Computed values

When Sc2Ti2BiSb in I4mm, no. 107 is calculated with r2SCAN, the volume of the conventional unit cell (12 atoms) is 258.2 Å³.
We ran rVV10 on Ti2SnS3Se3 in P3m1, no. 156 and found that its cell volume (9 atoms) is 202.6 Å³.
We ran PBEsol on Sc2Cu3In2 in R-3m and found that its cell volume V (hexagonal axes) is 375.2 Å³, its number of formula units Z is 3 and its volume per atom is 17.87 Å³.
We ran PBEsol+D3 on RbBeP in P63/mmc and found that its unit cell volume is 129.0 Å³ and its number of formula units Z is 2.
When Bi2CuIrO8 in Cmmm, no. 65 is calculated with r2SCAN, the cell volume V is 297.6 Å³ and the number of formula units Z is 2.
We ran r2SCAN+rVV10 on NaCuCl2 in R-3m, no. 166 and found that its conventional cell volume (hexagonal axes) is 299.2 Å³ and its number of formula units Z is 3.
We ran PBEsol on FeMnO3 in R-3, no. 148 and found that its cell volume V (hexagonal axes, 30 atoms) is 280.9 Å³.
We ran MACE-MPA-0 (machine-learned potential) on RuCu4Al10 in R-3m, no. 166 and found that its conventional cell volume (hexagonal axes) is 736.3 Å³ and its number of formula units Z is 3.
We ran PBEsol on Zr3Pd4BiAs3 in I222, no. 23 and found that its conventional cell volume is 459.6 Å³ and its number of atoms in the cell is 22.
We ran r2SCAN on Li2Nb5Pd in P4/nmm, no. 129 and found that its volume of the conventional unit cell (16 atoms) is 280.5 Å³.
When Rb2MgS2 in Ibam, no. 72 is calculated with HSEsol, the unit cell volume is 586.6 Å³ and the number of formula units Z is 4.
When RbH2PO4 in I-42d is calculated with RPBE, the volume of the conventional unit cell is 472.0 Å³, the number of formula units Z is 4 and the volume per atom is 14.75 Å³.
When Hf5GaGe3 in P6_3/mcm, no. 193 is calculated with r2SCAN, the unit cell volume is 329.0 Å³ and the number of formula units Z is 2.
We ran PBE on MgO in P63mc and found that its volume of the unit cell (Z = 4) is 97.63 Å³.
We ran PW91 on SnSi2Ge in Fmm2 and found that its volume of the conventional unit cell is 420.3 Å³ and its number of formula units Z is 4.
We ran PBEsol on Ru4AlSi3 in Im-3m and found that its cell volume (16 atoms) is 198.6 Å³.
We ran SevenNet-l3i5 (machine-learned potential) on Ca2TiNbO6 in P4/mmm, no. 123 and found that its cell volume is 125.8 Å³ and its number of atoms in the cell is 10.
When Ti6InGa in P-6m2 is calculated with LDA, the volume of the conventional unit cell is 128.6 Å³ and the number of atoms in the cell is 8.
We ran vdW-DF3-opt1 on BaPbHf2O6 in Cm, no. 8 and found that its unit cell volume (Z = 2) is 313.3 Å³.
When Al4AsSbBi2 in P2/m, no. 10 is calculated with LDA, the volume of the conventional unit cell is 180.1 Å³ and the number of formula units Z is 1.
We ran PBEsol on Ba2Ir2Al7Ga in P2/m, no. 10 and found that its volume of the conventional unit cell is 249.2 Å³ and its number of atoms in the cell is 12.
When monoclinic MoO2 is calculated with PET-OMATPES (a learned potential that was trained on r2SCAN), at its own relaxed structure and not DFT's (remark: in space group P4_2/mnm), the unit cell volume is 132.0 Å³, the number of atoms in the cell is 12 and the volume per atom is 11.00 Å³.
When HfZrIr4Ga2 in Cmmm, no. 65 is calculated with HSE06, the volume of the conventional unit cell is 249.7 Å³ and the number of formula units Z is 2.
We ran AM05 on Cs2H2FCl3 in Fmm2, no. 42 and found that its cell volume is 932.6 Å³ and its number of atoms in the cell is 32.
When CdSiSbAs in I212121 is calculated with PET-MAD-S 1.6 (machine-learned potential), the cell volume (Z = 4) is 432.8 Å³ and the volume per atom is 27.05 Å³.
We ran r2SCAN on KYCu2P2 in P-3m1, no. 164 and found that its conventional cell volume is 120.4 Å³ and its number of atoms in the cell is 6.
When Sr2AlSiO6 in Fm-3m, no. 225 is calculated with r2SCAN, the conventional cell volume (Z = 4) is 414.4 Å³.
We ran PET-OMAD-S+D3(BJ) (machine-learned potential) on In4Se3S in Cm, no. 8 and found that its volume of the unit cell is 426.5 Å³ and its number of atoms in the cell is 16.
We ran PBE+D3(BJ) on MoSeTe in P-6m2, no. 187 and found that its unit cell volume (6 atoms) is 131.0 Å³ and its volume per atom is 21.83 Å³.
When In2AlBAs4 in Amm2 is calculated with r2SCAN, the unit cell volume is 368.1 Å³ and the number of atoms in the cell is 16.
When LaAuBi2 in P4/nmm, no. 129 is calculated with r2SCAN+rVV10, the unit-cell volume is 221.1 Å³ and the number of formula units Z is 2.
We ran LDA on zinc-blende InAs in F-43m, no. 216 and found that its unit cell volume (8 atoms) is 219.1 Å³ and its volume per atom is 27.38 Å³.